Computed values

Compound	Symmetry	Method	Result
gamma-Rh2Zn11	-	r2SCAN	superconducting gap 0.039 meV; London penetration depth 51 nm; coherence length 2500 nm; Sommerfeld coefficient with phonon enhancement 12 mJ/(K² mol of formula units); states of both spins at Fermi level 0.27 per eV per atom; plasma energy 4.6 eV
Au2 Si2 Sr1	I4/mmm	PBEsol+SOC	superconducting gap 0.062 meV; London penetration depth 44 nm; coherence length 2000 nm; Sommerfeld coefficient with phonon enhancement 5.3 mJ/(K² mol of formula units); states of both spins at Fermi level 0.31 per eV per atom; plasma energy 5.4 eV
Al1 Nb6 Te1	Pm-3	r2SCAN	superconducting gap 4.5 meV; gap spread 36 %; London penetration depth 110 nm; coherence length 3.6 nm; Sommerfeld coefficient with phonon enhancement 72 mJ/(K² mol of formula units); states of both spins at Fermi level 1.53 per eV per atom
Ta4N5	I4/m	PBEsol+SOC	superconducting gap 0.82 meV; gap spread 45 %; London penetration depth 47 nm; coherence length 130 nm; Sommerfeld coefficient with phonon enhancement 6.0 mJ/(K² mol of formula units); states of both spins at Fermi level 0.17 per eV per atom
N4 O1 Ti8	P-4m2	r2SCAN	superconducting gap 0.91 meV; gap spread 51 %; London penetration depth 88 nm; coherence length 34 nm; Sommerfeld coefficient with phonon enhancement 31 mJ/(K² mol of formula units); states of both spins at Fermi level 0.60 per eV per atom
Y2MgCu2	P4/mbm	r2SCAN	superconducting gap 0.49 meV; gap spread 46 %; London penetration depth 63 nm; coherence length 88 nm; Sommerfeld coefficient with phonon enhancement 23 mJ/(K² mol of formula units); states of both spins at Fermi level 1.12 per eV per atom
TaMoN	P4/nmm	PBEsol+SOC	superconducting gap 0.043 meV; gap spread 250 %; London penetration depth 42 nm; coherence length 2800 nm; Sommerfeld coefficient with phonon enhancement 2.1 mJ/(K² mol of formula units); states of both spins at Fermi level 0.22 per eV per atom
N1 O1 Zr6	R-3	r2SCAN	superconducting gap 0.017 meV; London penetration depth 90 nm; coherence length 2700 nm; Sommerfeld coefficient with phonon enhancement 14 mJ/(K² mol of formula units); states of both spins at Fermi level 0.54 per eV per atom; plasma energy 2.5 eV
ScZn2	P63/mmc	r2SCAN	superconducting gap 0.12 meV; London penetration depth 73 nm; coherence length 340 nm; Sommerfeld coefficient with phonon enhancement 8.2 mJ/(K² mol of formula units); states of both spins at Fermi level 0.80 per eV per atom; plasma energy 3.3 eV
Th3P4-type La3Te4	-	PBEsol+SOC	superconducting gap 0.36 meV; gap spread 20 %; London penetration depth 120 nm; coherence length 82 nm; Sommerfeld coefficient with phonon enhancement 26 mJ/(K² mol of formula units); states of both spins at Fermi level 0.95 per eV per atom
rock-salt ScSe	-	r2SCAN	superconducting gap 1.9 meV; gap spread 62 %; London penetration depth 51 nm; coherence length 31 nm; Sommerfeld coefficient with phonon enhancement 6.9 mJ/(K² mol of formula units); states of both spins at Fermi level 0.60 per eV per atom
cubic CuIr2S4	-	r2SCAN	superconducting gap 0.35 meV; gap spread 27 %; London penetration depth 110 nm; coherence length 97 nm; Sommerfeld coefficient with phonon enhancement 13 mJ/(K² mol of formula units); states of both spins at Fermi level 0.50 per eV per atom
Hg2 In2 Sr1	I4/mmm	r2SCAN	superconducting gap 0.15 meV; London penetration depth 43 nm; coherence length 870 nm; Sommerfeld coefficient with phonon enhancement 7.1 mJ/(K² mol of formula units); states of both spins at Fermi level 0.37 per eV per atom; plasma energy 5.8 eV
C1 La6 Mg23	Fm-3m	r2SCAN	superconducting gap 0.24 meV; gap spread 38 %; London penetration depth 140 nm; coherence length 100 nm; Sommerfeld coefficient with phonon enhancement 100 mJ/(K² mol of formula units); states of both spins at Fermi level 0.91 per eV per atom
Sc1 Sn2	I41/amd	r2SCAN	superconducting gap 0.17 meV; gap spread 29 %; London penetration depth 56 nm; coherence length 450 nm; Sommerfeld coefficient with phonon enhancement 5.7 mJ/(K² mol of formula units); states of both spins at Fermi level 0.53 per eV per atom
LaZn2	Imma	r2SCAN	superconducting gap 1.0 meV; gap spread 30 %; London penetration depth 75 nm; coherence length 37 nm; Sommerfeld coefficient with phonon enhancement 13 mJ/(K² mol of formula units); states of both spins at Fermi level 0.93 per eV per atom
Ta1 Te3	Cmcm	PBEsol+SOC	superconducting gap 0.026 meV; London penetration depth 80 nm; coherence length 2500 nm; Sommerfeld coefficient with phonon enhancement 5.7 mJ/(K² mol of formula units); states of both spins at Fermi level 0.43 per eV per atom; plasma energy 2.9 eV
Al2 Hf6 Pt1	P-62m	PBEsol+SOC	superconducting gap 0.75 meV; gap spread 89 %; London penetration depth 76 nm; coherence length 47 nm; Sommerfeld coefficient with phonon enhancement 39 mJ/(K² mol of formula units); states of both spins at Fermi level 0.92 per eV per atom